First-principles data

Calculations on MgGaAs (C2) with r2SCAN yield a stiffness coefficient c44 of 30.8 GPa, a stiffness coefficient c55 of 29.2 GPa, a stiffness coefficient c66 of 24.8 GPa, a stiffness coefficient c15 of -3.7 GPa, a stiffness coefficient c25 of 2.9 GPa and a stiffness coefficient c35 of 2.3 GPa.
Calculations on PdPtSn (P2_1/m) with r2SCAN yield a stiffness coefficient c46 of 1.0 GPa.
Calculations on LiSrBO3 (P2_1/c) with r2SCAN yield a stiffness coefficient c44 of 52.2 GPa, a stiffness coefficient c55 of 32.3 GPa, a stiffness coefficient c66 of 38.4 GPa, a stiffness coefficient c15 of 14.9 GPa, a stiffness coefficient c25 of -5.5 GPa and a stiffness coefficient c35 of 31.6 GPa.
Calculations on TiMoSb4 (Cm) with r2SCAN yield a stiffness coefficient c44 of 91.1 GPa, a stiffness coefficient c55 of 65.3 GPa, a stiffness coefficient c66 of 62.0 GPa, a stiffness coefficient c15 of 6.7 GPa, a stiffness coefficient c25 of 13.7 GPa and a stiffness coefficient c35 of -13.0 GPa.